Simulation summary

B2 BePd by PET-OMAD-S (machine-learned potential) => mean coefficient of linear thermal expansion at room temperature 11.78 10⁻⁶/K, macroscopic Grüneisen parameter at room temperature 1.912, isobaric heat capacity Cp at room temperature 43.40 J/(mol K), entropy at 298.15 K 48.42 J/(mol K)
fergusonite lanthanum niobate (LaNbO4) in C2/c, monoclinic by PET-OMAD-S (machine-learned potential) => mean coefficient of linear thermal expansion at room temperature 6.994 10⁻⁶/K, macroscopic Grüneisen parameter at room temperature 1.020, isobaric heat capacity Cp at room temperature 120.90 J/(mol K), entropy at 298.15 K 137.58 J/(mol K); vs experiment: linear thermal expansion coefficient 17.3 10⁻⁶/K (fergusonite, 298 to 773 K, undoped, from unit cell expansion, HT-XRD)
monoclinic ordered Zn0.25Cd0.75Se in Cm, monoclinic by DFT-PBEsol => mean coefficient of linear thermal expansion at room temperature 3.962 10⁻⁶/K, macroscopic Grüneisen parameter at room temperature 0.432, isobaric heat capacity Cp at room temperature 48.04 J/(mol K), entropy at 298.15 K 83.76 J/(mol K)
cubic La1 Zn1 in Pm-3m, cubic by DFT-PBEsol => mean coefficient of linear thermal expansion at room temperature 11.44 10⁻⁶/K, macroscopic Grüneisen parameter at room temperature 1.097, isobaric heat capacity Cp at room temperature 50.96 J/(mol K), entropy at 298.15 K 95.96 J/(mol K)
cubic Ag1 Br4 Li3 in Pm-3m, cubic by PET-OMAD-S (machine-learned potential) => mean coefficient of linear thermal expansion at room temperature 31.88 10⁻⁶/K, macroscopic Grüneisen parameter at room temperature 1.772, isobaric heat capacity Cp at room temperature 202.24 J/(mol K), entropy at 298.15 K 337.76 J/(mol K)
Y3ZrB8 in P6/mmm by DFT-PBEsol => mean coefficient of linear thermal expansion at room temperature 5.744 10⁻⁶/K, macroscopic Grüneisen parameter at room temperature 1.265, isobaric heat capacity Cp at room temperature 212.4 J/(mol K), entropy at 298.15 K 171.8 J/(mol K)
tetragonal Hf1 O8 Si2 Zr1 in I-4m2, tetragonal by PET-OMAD-S (machine-learned potential) => mean coefficient of linear thermal expansion at room temperature 2.738 10⁻⁶/K, macroscopic Grüneisen parameter at room temperature 0.680, isobaric heat capacity Cp at room temperature 203.2 J/(mol K), entropy at 298.15 K 179.3 J/(mol K)
Ru2RhAl3 in P-3m1 by PET-OMAD-S (machine-learned potential) => mean coefficient of linear thermal expansion at room temperature 8.490 10⁻⁶/K, macroscopic Grüneisen parameter at room temperature 1.816, isobaric heat capacity Cp at room temperature 134.70 J/(mol K), entropy at 298.15 K 149.34 J/(mol K)
Pt (platinum) by PET-OMAD-S (machine-learned potential) => mean coefficient of linear thermal expansion at room temperature 9.466 10⁻⁶/K, macroscopic Grüneisen parameter at room temperature 2.796, isobaric heat capacity Cp at room temperature 24.75 J/(mol K), entropy at 298.15 K 40.45 J/(mol K); vs experiment: linear thermal expansion coefficient 9 10⁻⁶/K (at STP), Grüneisen parameter 2.54 (fcc), heat capacity 26.1 J/(mol K) (fcc, 293 K), standard entropy 9.95 cal/(mol K) (Ag type (fcc), 298 K)
c-boron phosphide (BP), at 20 GPa by DFT-PBEsol => mean coefficient of linear thermal expansion at room temperature 1.537 10⁻⁶/K, macroscopic Grüneisen parameter at room temperature 0.519, isobaric heat capacity Cp at room temperature 26.94 J/(mol K), entropy at 298.15 K 18.304 J/(mol K); vs experiment: BP (F-43m) at ambient pressure: linear thermal expansion coefficient 2.9 10⁻⁶/K (300 K); BP (zincblende, F-43m) at ambient pressure: heat capacity 30.25 J/(mol K) (298.15 K), standard entropy 26.8 J/(mol K) (298.15 K)
cubic B3 In1 N4 in P-43m, cubic by PET-OMAD-S (machine-learned potential) => mean coefficient of linear thermal expansion at room temperature 4.861 10⁻⁶/K, macroscopic Grüneisen parameter at room temperature 1.380, isobaric heat capacity Cp at room temperature 110.80 J/(mol K), entropy at 298.15 K 76.832 J/(mol K)
Ga4AsN3 in P-43m by DFT-PBEsol => mean coefficient of linear thermal expansion at room temperature 5.890 10⁻⁶/K, macroscopic Grüneisen parameter at room temperature 0.997, isobaric heat capacity Cp at room temperature 162.24 J/(mol K), entropy at 298.15 K 173.84 J/(mol K)
tetragonal ordered Al0.5Ga0.5Sb in P-4m2, tetragonal by DFT-PBEsol => mean coefficient of linear thermal expansion at room temperature 5.202 10⁻⁶/K, macroscopic Grüneisen parameter at room temperature 0.620, isobaric heat capacity Cp at room temperature 46.70 J/(mol K), entropy at 298.15 K 72.00 J/(mol K)
rocksalt barium sulfide (BaS) by DFT-PBEsol => mean coefficient of linear thermal expansion at room temperature 12.92 10⁻⁶/K, macroscopic Grüneisen parameter at room temperature 1.439, isobaric heat capacity Cp at room temperature 48.88 J/(mol K), entropy at 298.15 K 79.00 J/(mol K); vs experiment: linear thermal expansion coefficient 12 10⁻⁶/K (cubic, 298 to 1273 K), heat capacity 49.37 J/(mol K) (298 K), standard entropy 18.7 cal/(mol K) (298.15 K, low-temperature calorimetry)
CsRbH2 in P4/mmm by DFT (LDA) (remark: doubtful) => mean coefficient of linear thermal expansion at room temperature 28.73 10⁻⁶/K, macroscopic Grüneisen parameter at room temperature 0.929, isobaric heat capacity Cp at room temperature 79.64 J/(mol K), entropy at 298.15 K 134.12 J/(mol K)
cubic P3 S1 Y4 in Pm-3m, cubic by PET-OMAD-S (machine-learned potential) => mean coefficient of linear thermal expansion at room temperature 7.828 10⁻⁶/K, macroscopic Grüneisen parameter at room temperature 1.301, isobaric heat capacity Cp at room temperature 184.00 J/(mol K), entropy at 298.15 K 222.64 J/(mol K)